Crystal & Symmetry & Theory & Result \\
\hline
SnSi$_{4}$ & R3m & PBEsol & cell volume (hexagonal axes) 678.8 Å³; number of atoms in the cell 30; volume per atom 22.63 Å³ \\
ZrHfO$_{4}$ & Pc & SevenNet-0+D3(BJ) (machine-learned potential) & cell volume 135.6 Å³; number of atoms in the cell 12 \\
NiRu$_{4}$ & Immm & PET-OMat-S (machine-learned potential) & cell volume (Z = 2) 132.9 Å³; volume per atom 13.29 Å³ \\
Ta3Nb2B6 & Cmmm & r2SCAN & cell volume 235.4 Å³; number of formula units Z 2; volume per atom 10.70 Å³ \\
PrIrI & P-3m1 & r2SCAN+rVV10 & cell volume (6 atoms) 187.0 Å³ \\
hcp Ag & - & SCC-DFTB (tight binding) & cell volume (2 atoms) 38.59 Å³ \\
Sc2O3 & Pbcn & PET-OMAD-S (machine-learned potential) & cell volume 222.8 Å³; number of atoms in the cell 20 \\
TiZrN$_{2}$ & P-6m2 & LDA & cell volume 41.35 Å³; number of atoms in the cell 4; volume per atom 10.34 Å³ \\
Fe2Ga2S5 & P-3m1 & r2SCAN+rVV10 & cell volume 170.1 Å³; number of atoms in the cell 9 \\
ScBaKCl$_{6}$ & P-31c & r2SCAN+rVV10 & cell volume 557.1 Å³; number of formula units Z 2 \\
ZnSiO3 & Pnma & r2SCAN+rVV10 & cell volume (20 atoms) 204.6 Å³ \\
L12 Al$_{3}$Y & - & optB88-vdW & cell volume 78.61 Å³; number of atoms in the cell 4 \\